Formula & Space group & Functional & Result \\
\hline
monoclinic LuNb$_{2}$O$_{8}$Y & C2 & SCAN+rVV10 & unit cell volume (24 atoms) 286.3 Å³ \\
rhombohedral CoNiSi$_{4}$ & R$\bar{3}$m & DFT-PBE & unit cell volume (hexagonal axes, 18 atoms) 234.2 Å³ \\
tetragonal MoSi$_{3}$U$_{4}$ & I4/mcm & DFT (r2SCAN) & unit cell volume (32 atoms) 625.9 Å³; volume per atom 19.56 Å³ \\
rhombohedral SSbZr$_{2}$ & R3m & r²SCAN+rVV10 & unit cell volume (hexagonal axes, 12 atoms) 249.1 Å³; volume per atom 20.76 Å³ \\
Sn5Si4C3 & Cm & DFT-PBE & unit cell volume (Z = 2) 483.2 Å³ \\
CdI2-type hafnium disulfide & - & DFT (LDA) & unit cell volume 62.15 Å³; number of atoms in the cell 3; volume per atom 20.72 Å³ \\
CSTi$_{2}$ MAX phase & - & DFT (r2SCAN) & unit cell volume 99.95 Å³; number of atoms in the cell 8 \\
orthorhombic AgGa$_{4}$ & Ccce & PET-OMat-S (machine-learned potential) & unit cell volume (Z = 4) 388.5 Å³; volume per atom 19.42 Å³ \\
tetragonal GaMg$_{5}$Pd & P4/mmm & BLYP & unit cell volume 148.3 Å³; number of atoms in the cell 7; volume per atom 21.19 Å³ \\
trigonal C$_{5}$HfSi$_{4}$ & P3m1 & GFN1-xTB (tight binding) & unit cell volume (10 atoms) 122.7 Å³; volume per atom 12.27 Å³ \\
cubic Cd$_{12}$V & Im$\bar{3}$ & DFT-PBEsol & unit cell volume (Z = 2) 537.8 Å³ \\
Cr3Si-type Nb$_{3}$Pt & - & DFT (LDA) & unit cell volume 131.9 Å³; number of atoms in the cell 8 \\
orthorhombic Ga$_{2}$GeSi$_{3}$ & F222 & PET-OMat-S (machine-learned potential) & unit cell volume 414.0 Å³; number of formula units Z 4 \\
triclinic CuMoN$_{4}$Zr$_{2}$ & P1 & DFT (r2SCAN) & unit cell volume (80 atoms) 972.8 Å³ \\
rhombohedral Co$_{3}$PdSi$_{4}$ & R3 & DFT-PBEsol & unit cell volume (hexagonal axes) 272.6 Å³; number of formula units Z 3 \\
tetragonal Ge$_{3}$O$_{9}$SnTi$_{2}$ & P4/mmm & MACE-MPA-0 (machine-learned potential) & unit cell volume 184.1 Å³; number of formula units Z 1 \\